Computed values

- Po2Ru in No. 157: r2SCAN+rVV10 cell volume per atom 26.5 A^3/atom
- B4IrOs3 in No. 187: GGA-PBEsol E_form -0.23 eV atom⁻¹
- alpha-Sn in Fd-3m, -2% uniaxial strain along [111]: GGA-PBEsol unit cell dimension a 6.521 angstrom, ρ 5.691 g/cm^3, ⟨dNN⟩ 2.812 angstrom, shortest Sn nearest-neighbour distance 2.812 angstrom, d_max from Sn to its first coordination shell 2.828 angstrom, mean ε_trans 0.528 %; vs measured: unstrained Sn (gray, cubic, Fd-3m): density = 5.769 g/cm³ (298 K); unstrained Sn (α, Fd-3m): a = 6.46 Å
- CsO4TlW in No. 12: r²SCAN cell volume per atom 21.3 A^3/atom
- AgAl8Cd in No. 160: r2SCAN with the coupling to phonons Sommerfeld constant γ from r2SCAN 10.52 mJ/(mol K²)
- β-PbO2 in P42/mnm: r²SCAN total magnetic moment per atom 0.00 Bohr magnetons per atom
- CuKNb2S4 in No. 160: r²SCAN computed minimum direct energy gap 0.65 eV
- Br5KPd2 in No. 15: r2SCAN+rVV10 ρ 4.81 g/cm^3, energy relative to the most stable decomposition products 67 meV/atom, cohesive energy of the solid 2.89 eV atom⁻¹
- indium(III) phosphide in No. 136: r2SCAN+rVV10 E_form -0.27 eV atom⁻¹; vs measured: InP (F-43m): formation enthalpy = -88.7 kJ/mol (298 K)
- Pa3Pt2Cd4 in P-62m: r²SCAN cell volume per atom 22.7 A^3/atom
- BiCs2Cu in No. 63: HSE computed minimum direct energy gap 1.35 eV
- Ag2AlNi in No. 216: EAM (force field) lowest ω_opt(Γ) (< 0 if imaginary) 126.6 cm-1
- C3Hf2Ti in No. 164: PET-MAD-S 1.6 (machine-learned potential) lowest ω_opt(Γ) (< 0 if imaginary) 107.6 cm-1
- chalcopyrite BeSiN2 in I-42d: r²SCAN compression modulus 238 GPa
- half-Heusler MgCuSb in F-43m: r²SCAN ρ 5.87 g/cm^3, energy relative to the most stable decomposition products -64 meV/atom, density of states at the Fermi level 0.11 per eV per atom
- zinc-blende ZnS, +3% uniaxial strain along [001], other dimensions held: HSE06@PBE computed band gap Eg 3.21 eV; vs measured: unstrained ZnS (β, F-43m): band gap = 3.54 eV (300 K)